Simulation summary

| compound | space group | case | theory | calculated direct band gap [eV] |
|---|---|---|---|---|
| Cs2CuAuCl2Br4 | #139 | uniaxial strain ε = -3% along [100] | PBE0 | 1.849 |